Calculated properties

1. AgBiP2Se6 (space group R-3): AM05 (remark: it relaxed far from the starting structure) conventional cell volume (hexagonal axes) 2515 Å³, number of atoms in the cell 60
2. HfZr2Pd4Ge2Si2 (space group Immm): PET-OMat-S (machine-learned potential) conventional cell volume (Z = 2) 368.2 Å³
3. HfSnS4 (space group R-3m): DFT (PBE) conventional cell volume (hexagonal axes) 401.5 Å³, number of atoms in the cell 18
4. FeMoPBi (space group P3m1): MACE-MPA-0 (machine-learned potential) conventional cell volume (Z = 1) 66.95 Å³, volume per atom 16.74 Å³
5. TaNb3Se8 (space group P-3m1): BEEF-vdW conventional cell volume 280.0 Å³, number of formula units Z 1, volume per atom 23.34 Å³
6. SrPdMg (space group P-6m2): r2SCAN meta-GGA conventional cell volume (Z = 1) 80.94 Å³
7. Co3(BO3)2 kotoite: r2SCAN+U conventional cell volume (Z = 2) 209.9 Å³
8. Sr2AgGe3(PO4)6 (space group P1): r2SCANh conventional cell volume (Z = 1) 436.3 Å³, volume per atom 12.12 Å³
9. cubic InN: r2SCAN meta-GGA conventional cell volume (8 atoms) 125.3 Å³
10. AuSCl (space group P-1): r2SCAN+rVV10 conventional cell volume 141.2 Å³, number of atoms in the cell 6
11. Ti2BiN (space group Pmmn): r2SCAN meta-GGA conventional cell volume 139.6 Å³, number of atoms in the cell 8
12. Ba4HfIr3O12 (space group R-3m): r2SCAN meta-GGA conventional cell volume (hexagonal axes, Z = 3) 843.0 Å³, volume per atom 14.05 Å³
13. SiGe3 (space group P-4m2): SevenNet-l3i5 (machine-learned potential) conventional cell volume (4 atoms) 91.26 Å³
14. In3AsSe6 (space group Cm): HSE06+D3 conventional cell volume (Z = 2) 472.8 Å³, volume per atom 23.64 Å³
15. full-Heusler Fe2VSn: rVV10 conventional cell volume 220.3 Å³, number of formula units Z 4, volume per atom 13.77 Å³
16. Zn4InGaO7 (space group P6_3/mmc): r2SCAN meta-GGA conventional cell volume (Z = 2) 305.8 Å³
17. Ra2HgSeO6 (space group Fm-3m): PET-MAD-S 1.6 (machine-learned potential) conventional cell volume (40 atoms) 598.4 Å³, volume per atom 14.96 Å³
18. Li2O (space group Pn-3m): r2SCAN meta-GGA conventional cell volume (6 atoms) 71.28 Å³, volume per atom 11.88 Å³
19. Ta2V2WFe (space group P4mm): DFT (PBEsol) conventional cell volume (6 atoms) 86.84 Å³
20. La4Pt4MgIn (space group P4/m): r2SCAN meta-GGA conventional cell volume 248.4 Å³, number of atoms in the cell 10
21. hcp Sc (space group P6_3/mmc): r2SCAN meta-GGA conventional cell volume 49.95 Å³, number of atoms in the cell 2, volume per atom 24.97 Å³
22. GeSiO4 (space group Cmmm): PBEsol+D3 conventional cell volume 104.1 Å³, number of atoms in the cell 12, volume per atom 8.675 Å³
23. SrO2 (space group I4/mmm): optB88-vdW conventional cell volume (Z = 2) 84.42 Å³
24. Lu2YPt2 (space group C2/m): r2SCAN meta-GGA conventional cell volume 465.6 Å³, number of formula units Z 4
25. Sr6SnGeO2 (space group Fm-3m): r2SCAN0 conventional cell volume 1055 Å³, number of atoms in the cell 40
26. Ti5Nb2NiSi8 (space group Pm): r2SCAN meta-GGA conventional cell volume 236.2 Å³, number of formula units Z 1
27. NbPdS3 (space group Immm): r2SCAN+rVV10 conventional cell volume 411.0 Å³, number of formula units Z 4, volume per atom 20.55 Å³
28. Pb3HfNb2O9 (space group Cmmm): MACE-MPA-0 (machine-learned potential) conventional cell volume 422.7 Å³, number of atoms in the cell 30, volume per atom 14.09 Å³
29. MnFe2Ga (space group P4/mmm): HISS (remark: doubtful) conventional cell volume (Z = 1) 56.59 Å³
30. Mg2NBr (space group P-3m1): r2SCAN meta-GGA conventional cell volume (8 atoms) 154.1 Å³
31. B19 MoRh: DFT (PBEsol) conventional cell volume (4 atoms) 57.02 Å³
32. BaFe2SnO6 (space group P4/mmm): MS-PBEl conventional cell volume (Z = 1) 118.6 Å³